When 3C-AlN is calculated with r2SCAN0, the cell volume V is 82.04 Å³ and the number of formula units Z is 4.

We ran DFT (r2SCAN) on K2BaMo2O8 in R-3m and found that its cell volume V (hexagonal axes) is 667.5 Å³ and its number of formula units Z is 3.

When LaCuSO in R3m is calculated with MACE-MPA-0 (machine-learned potential), the cell volume V (hexagonal axes) is 275.3 Å³ and the number of formula units Z is 3.

We ran DFT (LDA) on In4PAsSb2 in Aem2 and found that its cell volume V is 949.6 Å³, its number of formula units Z is 4 and its volume per atom is 29.67 Å³.

We ran PET-OMat-S+D3(BJ) (machine-learned potential) on Bi2SSeTe in R3m and found that its cell volume V (hexagonal axes) is 435.1 Å³, its number of atoms in the cell is 15 and its volume per atom is 29.01 Å³.

When ZrIr2Pt in P4/mmm is calculated with DFT (r2SCAN), the cell volume V is 62.64 Å³ and the number of formula units Z is 1.

When BaNb2O6 in Pbam is calculated with hybrid DFT (HSE06), the cell volume V is 248.6 Å³ and the number of atoms in the cell is 18.

When Hf2Co4MgZn in Amm2 is calculated with PET-OMat-S (machine-learned potential), the cell volume V is 224.1 Å³ and the number of formula units Z is 2.